DFT results

Task: estimate the HSE06 hybrid DFT result for Hg2Cd3SeS4 (space group I-4m2).
Answer: calculated electronic band gap 1.04 eV

Q: What does r2SCAN meta-GGA give for GaSiCN (space group P3m1)?
A: The mean atomic volume is 10.8 Å^3/atom.

Task: estimate the r²SCAN+rVV10 result for CsRb2OCl (space group Amm2).
Answer: Cl 3p orbital occupancy per atom 5.8 and centre of gravity of the occupied Cl 3p states with respect to the top of the valence band -4.58 eV

Q: What does revTPSS give for D03 TaW3?
A: The E_form is -0.09 eV/atom.

Task: estimate the r2SCAN meta-GGA result for Li2Cd2O3 (space group C2/m).
Answer: Bader volume averaged over Li sites 2.9 Å3, Bader volume averaged over Cd sites 15.9 Å3 and Bader volume averaged over O sites 15.0 Å3

Task: estimate the HSE06 hybrid DFT result for LiSrP (space group P63/mmc).
Answer: calculated electronic band gap 2.08 eV

Q: What does r2SCAN meta-GGA give for Bi5Os2O12 (space group C2/m)?
A: The Bader volume averaged over Bi sites is 18.6 Å3, the Bader volume averaged over Os sites is 11.1 Å3 and the Bader volume averaged over O sites is 13.6 Å3.

Task: estimate the r2SCAN meta-GGA result for CuAu-ordered GaAlN2 (space group P-4m2) (remark: without LO-TO splitting).
Answer: ω_max(Γ) 709 cm-1

Task: estimate the r²SCAN+rVV10 result for Rb2AgPS4 (space group P-1).
Answer: P–S nearest-neighbor distance 2.03 Å, Ag–S nearest-neighbor distance 2.46 Å and Rb–S nearest-neighbor distance 3.25 Å

Q: What does a calculation of effective masses (r²SCAN on HSE06's structure, without spin-orbit coupling) give for Zn3BeS4 (space group R3m)?
A: The magnitude of the exchange splitting of the conduction band edge is 0.00 eV, the energy separation to the next conduction band at the CBM is 1.10 eV, the minimum energy spacing between the highest and second-highest valence bands near the band edge is 0.00 eV, the m_h* along the lightest direction is 0.59 m_e, the m_h* along the heaviest direction is 2.87 m_e and the abs(E_v↑ − E_v↓) is 0.00 eV.

Q: What does DD-RSH-CAM give for the point defect Mn_i in beta-Si3N4 (remark: further charges may be stable)?
A: The full width at half maximum of the emission band at 300 K for hole capture at charge +1 is 0.58 eV.

Task: estimate the r2SCAN meta-GGA result for RbInSnF6 (space group P312).
Answer: mean atomic volume 20.3 Å^3/atom